| formula | space group | theory | result |
|---|---|---|---|
| tetragonal Zr4IrCu | I422 | DFT-r2SCAN | unscreened Drude plasma energy 2.56 eV; smallest principal Drude plasma energy ħω_p 2.41 eV; lowest-energy plasmon 8.89 eV; Q_LSP (−ε′/ε″) at 633 nm 0.25; solar absorptance of an opaque sample 36 %; light transmittance τv of a 10 nm layer 22 % |
| tetragonal Hf2Pd9Sb | P4/mmm | DFT-r2SCAN | unscreened Drude plasma energy 2.55 eV; smallest principal Drude plasma energy ħω_p 1.64 eV; solar absorptance of an opaque sample 44 %; light transmittance τv of a 10 nm layer 12 %; width of the hyperbolic region 0.00 eV; average interband ε₂ between 800 and 2500 nm 27 |
| HfTiMn2 | P4/mmm | DFT-r2SCAN | unscreened Drude plasma energy 5.69 eV; smallest principal Drude plasma energy ħω_p 5.52 eV; lowest-energy plasmon 17.20 eV; solar absorptance of an opaque sample 43 %; light transmittance τv of a 10 nm layer 38 %; width of the hyperbolic region 0.00 eV |
| monoclinic Mg2In5 | C2/c | DFT-r2SCAN | unscreened Drude plasma energy 7.11 eV; smallest principal Drude plasma energy ħω_p 6.84 eV; lowest-energy plasmon 11.23 eV; Q_LSP (−ε′/ε″) at 633 nm 3.1; solar absorptance of an opaque sample 9 %; light transmittance τv of a 10 nm layer 16 % |
| ScWFe4 | F-43m | DFT-r2SCAN | unscreened Drude plasma energy 3.26 eV; lowest-energy plasmon 16.92 eV; Q_LSP (−ε′/ε″) at 633 nm 0.01; solar absorptance of an opaque sample 40 %; light transmittance τv of a 10 nm layer 14 %; average interband ε₂ between 800 and 2500 nm 33 |
| orthorhombic La2In5Ge | Pbam | DFT-r2SCAN | unscreened Drude plasma energy 4.58 eV; smallest principal Drude plasma energy ħω_p 4.52 eV; lowest-energy plasmon 12.30 eV; Q_LSP (−ε′/ε″) at 633 nm 0.83; solar absorptance of an opaque sample 27 %; light transmittance τv of a 10 nm layer 22 % |
| orthorhombic SrCa2Zn4 | Immm | DFT-r2SCAN | unscreened Drude plasma energy 4.71 eV; smallest principal Drude plasma energy ħω_p 4.21 eV; lowest-energy plasmon 10.37 eV; Q_LSP (−ε′/ε″) at 633 nm 1.6; solar absorptance of an opaque sample 27 %; light transmittance τv of a 10 nm layer 45 % |
| hexagonal WCoP | P-62m | DFT-r2SCAN | unscreened Drude plasma energy 2.35 eV; smallest principal Drude plasma energy ħω_p 2.27 eV; solar absorptance of an opaque sample 46 %; light transmittance τv of a 10 nm layer 21 %; width of the hyperbolic region 0.00 eV; average interband ε₂ between 800 and 2500 nm 36 |
| monoclinic Ba2Ir2Sn2N | C2/m | DFT-r2SCAN | unscreened Drude plasma energy 3.74 eV; smallest principal Drude plasma energy ħω_p 2.18 eV; lowest-energy plasmon 10.72 eV; solar absorptance of an opaque sample 53 %; light transmittance τv of a 10 nm layer 40 %; width of the hyperbolic region 0.00 eV |
| tetragonal Ca2Cu3ZnAl4 | P-4m2 | DFT-r2SCAN | unscreened Drude plasma energy 6.03 eV; smallest principal Drude plasma energy ħω_p 5.13 eV; lowest-energy plasmon 13.17 eV; Q_LSP (−ε′/ε″) at 633 nm 1.2; solar absorptance of an opaque sample 28 %; light transmittance τv of a 10 nm layer 37 % |
| Sr2RhCu3Sb4 | P-4m2 | DFT-r2SCAN | unscreened Drude plasma energy 3.84 eV; smallest principal Drude plasma energy ħω_p 2.24 eV; lowest-energy plasmon 13.49 eV; Q_LSP (−ε′/ε″) at 633 nm 0.45; solar absorptance of an opaque sample 41 %; light transmittance τv of a 10 nm layer 48 % |
| orthorhombic MgRhIn2 | Cmcm | DFT-r2SCAN | unscreened Drude plasma energy 4.83 eV; smallest principal Drude plasma energy ħω_p 3.41 eV; lowest-energy plasmon 12.46 eV; Q_LSP (−ε′/ε″) at 633 nm 0.27; solar absorptance of an opaque sample 37 %; light transmittance τv of a 10 nm layer 31 % |
| tetragonal Mo3NiRh4 | I4/mmm | DFT-r2SCAN | unscreened Drude plasma energy 4.56 eV; smallest principal Drude plasma energy ħω_p 3.09 eV; lowest-energy plasmon 9.93 eV; Q_LSP (−ε′/ε″) at 633 nm 0.09; solar absorptance of an opaque sample 30 %; light transmittance τv of a 10 nm layer 8 % |
| tetragonal Zr2AuIn | P4/mmm | DFT-r2SCAN | unscreened Drude plasma energy 4.57 eV; smallest principal Drude plasma energy ħω_p 3.59 eV; lowest-energy plasmon 13.07 eV; Q_LSP (−ε′/ε″) at 633 nm 0.06; solar absorptance of an opaque sample 43 %; light transmittance τv of a 10 nm layer 33 % |
| monoclinic AgIrBr6 | C2/m | r2SCAN+rVV10 | unscreened Drude plasma energy 1.31 eV; smallest principal Drude plasma energy ħω_p 0.50 eV; lowest-energy plasmon 1.84 eV; extent of the optically clear region above the plasmon energy 0.27 eV; solar absorptance of an opaque sample 73 %; light transmittance τv of a 10 nm layer 85 % |
| HfTi2Ag | P4/mmm | DFT-r2SCAN | unscreened Drude plasma energy 2.32 eV; lowest-energy plasmon 11.35 eV; Q_LSP (−ε′/ε″) at 633 nm 0.34; solar absorptance of an opaque sample 39 %; light transmittance τv of a 10 nm layer 23 %; width of the hyperbolic region 0.00 eV |
| tetragonal ReOF3 | P42/mnm | r2SCAN+rVV10 | unscreened Drude plasma energy 3.75 eV; smallest principal Drude plasma energy ħω_p 0.03 eV; lowest-energy plasmon 2.55 eV; extent of the optically clear region above the plasmon energy 0.70 eV; solar absorptance of an opaque sample 57 % |
| tetragonal Co2Zr3B2N3 | I4/mmm | DFT-r2SCAN | unscreened Drude plasma energy 3.79 eV; smallest principal Drude plasma energy ħω_p 2.51 eV; lowest-energy plasmon 15.74 eV; solar absorptance of an opaque sample 55 %; light transmittance τv of a 10 nm layer 34 %; width of the hyperbolic region 0.00 eV |
| hexagonal Ti2TaB6 | P6/mmm | DFT-r2SCAN | unscreened Drude plasma energy 6.41 eV; smallest principal Drude plasma energy ħω_p 6.36 eV; lowest-energy plasmon 23.61 eV; solar absorptance of an opaque sample 40 %; light transmittance τv of a 10 nm layer 24 %; width of the hyperbolic region 0.00 eV |
| hexagonal LaPtZn | P-62m | DFT-r2SCAN | unscreened Drude plasma energy 3.70 eV; smallest principal Drude plasma energy ħω_p 3.24 eV; lowest-energy plasmon 12.00 eV; Q_LSP (−ε′/ε″) at 633 nm 0.25; solar absorptance of an opaque sample 40 %; light transmittance τv of a 10 nm layer 30 % |
| cubic LuMgAu2 | Fm-3m | DFT-r2SCAN | unscreened Drude plasma energy 7.29 eV; lowest-energy plasmon 12.11 eV; Q_LSP (−ε′/ε″) at 633 nm 2.8; solar absorptance of an opaque sample 20 %; light transmittance τv of a 10 nm layer 54 %; average interband ε₂ between 800 and 2500 nm 26 |
| hexagonal MnPtAl | P63/mmc | DFT-r2SCAN | unscreened Drude plasma energy 6.47 eV; smallest principal Drude plasma energy ħω_p 6.29 eV; lowest-energy plasmon 17.71 eV; Q_LSP (−ε′/ε″) at 633 nm 0.25; solar absorptance of an opaque sample 37 %; light transmittance τv of a 10 nm layer 30 % |
| tetragonal ZrPTe | P4/nmm | r2SCAN+rVV10 | unscreened Drude plasma energy 4.22 eV; smallest principal Drude plasma energy ħω_p 1.09 eV; lowest-energy plasmon 18.15 eV; solar absorptance of an opaque sample 56 %; light transmittance τv of a 10 nm layer 38 %; width of the hyperbolic region 0.68 eV |
| TbNiAl2 | Cmcm | DFT-r2SCAN | unscreened Drude plasma energy 3.91 eV; smallest principal Drude plasma energy ħω_p 3.09 eV; lowest-energy plasmon 14.88 eV; Q_LSP (−ε′/ε″) at 633 nm 0.03; solar absorptance of an opaque sample 44 %; light transmittance τv of a 10 nm layer 24 % |